First-principles data

| Crystal | Space group | Method | Result |
|---|---|---|---|
| BaPtZnIn2 | P4/nmm | r2SCAN meta-GGA | field gradient Vzz (Ba) 6.13 ×10²¹ V/m²; field gradient's asymmetry (Ba) 0.00; quadrupole coupling size (Ba) 35.0 MHz; highest NQR line (Ba) 17.5 MHz; field gradient Vzz (Zn) -1.78 ×10²¹ V/m²; field gradient's asymmetry (Zn) 0.00 |
| NaLuSe2 | R-3m | r2SCAN+rVV10 | field gradient Vzz (Na) -0.137 ×10²¹ V/m²; field gradient's asymmetry (Na) 0.00; quadrupole coupling size (Na) 0.345 MHz; highest NQR line (Na) 0.172 MHz; field gradient Vzz (Lu) 0.85 ×10²¹ V/m²; field gradient's asymmetry (Lu) 0.00 |
| ScHf5Si4 | P4/m | r2SCAN meta-GGA | field gradient Vzz (Sc) 0.23 ×10²¹ V/m²; field gradient's asymmetry (Sc) 0.00; quadrupole coupling size (Sc) 1.23 MHz; highest NQR line (Sc) 0.263 MHz; field gradient Vzz (Si) 2.05 ×10²¹ V/m²; field gradient's asymmetry (Si) 0.03 |
| AcNBr | C2/m | r2SCAN+rVV10 | field gradient Vzz (Ac) -21.4 ×10²¹ V/m²; field gradient's asymmetry (Ac) 0.48; field gradient Vzz (N) 7.08 ×10²¹ V/m²; field gradient's asymmetry (N) 0.06; quadrupole coupling size (N) 3.50 MHz; highest NQR line (N) 2.68 MHz |
| Ag2PTeSe4 | P1 | r2SCAN+rVV10 | field gradient Vzz (P) -8.38 ×10²¹ V/m²; field gradient's asymmetry (P) 0.35; field gradient Vzz (Te) -52.5 ×10²¹ V/m²; field gradient's asymmetry (Te) 0.33 |
| C12H24N3O12Sm | R3 | r2SCAN+rVV10 | field gradient Vzz (N) -7.57 ×10²¹ V/m²; field gradient's asymmetry (N) 0.32; quadrupole coupling size (N) 3.74 MHz; highest NQR line (N) 3.11 MHz |
| Pb2SbBr | R-3m | r2SCAN+rVV10 | field gradient Vzz (Pb) 8.22 ×10²¹ V/m²; field gradient's asymmetry (Pb) 0.00; field gradient Vzz (Sb) -4.58 ×10²¹ V/m²; field gradient's asymmetry (Sb) 0.00; quadrupole coupling size (Sb) 60.1 MHz; highest NQR line (Sb) 18.0 MHz |
| CaIn2Sn6 | C2/m | r2SCAN meta-GGA | field gradient Vzz (Ca) 0.72 ×10²¹ V/m²; field gradient's asymmetry (Ca) 0.09; quadrupole coupling size (Ca) 0.710 MHz; highest NQR line (Ca) 0.152 MHz; field gradient Vzz (In) -4.95 ×10²¹ V/m²; field gradient's asymmetry (In) 0.97 |
| Na2PbPaCl8 | P2/m | r2SCAN+rVV10 | field gradient Vzz (Na) 0.53 ×10²¹ V/m²; field gradient's asymmetry (Na) 0.57; quadrupole coupling size (Na) 1.33 MHz; highest NQR line (Na) 0.702 MHz; field gradient Vzz (Pb) -36.8 ×10²¹ V/m²; field gradient's asymmetry (Pb) 0.27 |
| Ba4Mg3In | P4/mmm | r2SCAN meta-GGA | field gradient Vzz (In) -5.24 ×10²¹ V/m²; field gradient's asymmetry (In) 0.00; quadrupole coupling size (In) 97.8 MHz; highest NQR line (In) 16.3 MHz |
| CeMnH5 | Cmcm | r2SCAN meta-GGA | field gradient Vzz (Mn) 11.1 ×10²¹ V/m²; field gradient's asymmetry (Mn) 0.23; quadrupole coupling size (Mn) 88.3 MHz; highest NQR line (Mn) 26.2 MHz |
| La2MgRh2 | Immm | r2SCAN meta-GGA | field gradient Vzz (La) 4.98 ×10²¹ V/m²; field gradient's asymmetry (La) 0.17; quadrupole coupling size (La) 24.8 MHz; highest NQR line (La) 5.29 MHz; field gradient Vzz (Mg) 2.88 ×10²¹ V/m²; field gradient's asymmetry (Mg) 0.48 |
| Y3Mg3IrPtCu | P-6 | r2SCAN meta-GGA | field gradient Vzz (Y) 4.97 ×10²¹ V/m²; field gradient's asymmetry (Y) 0.61; field gradient Vzz (Mg) -0.50 ×10²¹ V/m²; field gradient's asymmetry (Mg) 0.06; quadrupole coupling size (Mg) 2.41 MHz; highest NQR line (Mg) 0.721 MHz |
| Y8Ge5Te | I-4 | r2SCAN meta-GGA | field gradient Vzz (Te) 8.40 ×10²¹ V/m²; field gradient's asymmetry (Te) 0.00 |
| Ti2PdAu2 | Cmcm | r2SCAN meta-GGA | field gradient Vzz (Ti) 0.88 ×10²¹ V/m²; field gradient's asymmetry (Ti) 0.81; quadrupole coupling size (Ti) 5.25 MHz; highest NQR line (Ti) 1.04 MHz; field gradient Vzz (Pd) -4.43 ×10²¹ V/m²; field gradient's asymmetry (Pd) 0.38 |
| KLi2CeBr6 | R3 | r2SCAN+U | field gradient Vzz (K) 0.85 ×10²¹ V/m²; field gradient's asymmetry (K) 0.00; quadrupole coupling size (K) 1.24 MHz; highest NQR line (K) 0.622 MHz |
| ZrO2 | Pnma | r2SCAN meta-GGA | field gradient Vzz (Zr) 4.23 ×10²¹ V/m²; field gradient's asymmetry (Zr) 0.28; quadrupole coupling size (Zr) 18.0 MHz; highest NQR line (Zr) 5.32 MHz |
| CsK2InAs2 | Ibam | r2SCAN+rVV10 | field gradient Vzz (As) -14.9 ×10²¹ V/m²; field gradient's asymmetry (As) 0.35; quadrupole coupling size (As) 112 MHz; highest NQR line (As) 57.2 MHz |
| Ca2Zn2In3 | Cmcm | r2SCAN meta-GGA | field gradient Vzz (Zn) -2.80 ×10²¹ V/m²; field gradient's asymmetry (Zn) 0.52; quadrupole coupling size (Zn) 8.25 MHz; highest NQR line (Zn) 2.36 MHz |
| Mn4GeC2As | P-6m2 | r2SCAN meta-GGA | field gradient Vzz (As) -9.05 ×10²¹ V/m²; field gradient's asymmetry (As) 0.00; quadrupole coupling size (As) 68.0 MHz; highest NQR line (As) 34.0 MHz |
| NaTl3Np3S8 | R-3m | r2SCAN+rVV10 | field gradient Vzz (Na) 0.39 ×10²¹ V/m²; field gradient's asymmetry (Na) 0.03; quadrupole coupling size (Na) 0.973 MHz; highest NQR line (Na) 0.487 MHz; field gradient Vzz (Tl) -5.73 ×10²¹ V/m²; field gradient's asymmetry (Tl) 0.30 |
| PdAuSe2 | R-3m | r2SCAN meta-GGA | field gradient Vzz (Se) 3.31 ×10²¹ V/m²; field gradient's asymmetry (Se) 0.00 |
| MgHfPt6 | P4/mmm | r2SCAN meta-GGA | field gradient Vzz (Mg) 0.17 ×10²¹ V/m²; field gradient's asymmetry (Mg) 0.00; quadrupole coupling size (Mg) 0.812 MHz; highest NQR line (Mg) 0.244 MHz; field gradient's asymmetry (Hf) 0.00 |
| Sc2FeAu | P4/mmm | r2SCAN meta-GGA | field gradient Vzz (Sc) 0.70 ×10²¹ V/m²; field gradient's asymmetry (Sc) 0.00; quadrupole coupling size (Sc) 3.71 MHz; highest NQR line (Sc) 0.795 MHz; field gradient's asymmetry (Fe) 0.00 |